Calculated properties

When LuPd3 in Pm-3m is calculated with DFT (r2SCAN), the magnetic moment is 0.00 μB per formula unit.
When CuF$_{2}$ in #60 is calculated with r2SCAN+U, the magnetic moment is 0.00 μB per formula unit.
We ran DFT (r2SCAN) on CeZnGe in P63/mmc and found that its magnetic moment is 0.00 μB per formula unit.
When Cs$_{2}$PuO$_{2}$F$_{4}$ in #12 is calculated with DFT (r2SCAN), the magnetic moment is 2.00 μB per formula unit.
When Ti$_{4}$Al$_{3}$Ru in #229 is calculated with DFT-PBE, the magnetic moment is 0.00 μB per formula unit.
We ran DFT-PBEsol on RuCo$_{6}$ in #12 (remark: another spin order may be lower) and found that its magnetic moment is 8.04 μB per formula unit.
We ran DFT (r2SCAN) on Cu$_{4}$NiGa$_{3}$Te$_{8}$ in #3 and found that its magnetic moment is 0.00 μB per formula unit.
When Mg$_{8}$Hg$_{16}$Cd$_{7}$GeS$_{32}$ in #121 is calculated with HSEsol, the magnetic moment is 0.00 μB per formula unit.
When NaAuF$_{6}$ in #225 is calculated with DFT (r2SCAN), the magnetic moment is 0.00 μB per formula unit.
We ran DFT (r2SCAN) on Ta$_{24}$W$_{7}$Mn in #69 and found that its magnetic moment is 0.00 μB per formula unit.
We ran HSEsol on Mn$_{3}$Co$_{2}$PtNi$_{2}$ in #42 (remark: doubtful: the run may have ended in a false, metastable or unconverged electronic or spin state) and found that its magnetic moment is 0.24 μB per formula unit.
We ran r2SCANh on Ag16ZnB15Se32 in I-4 and found that its magnetic moment is 0.00 μB per formula unit.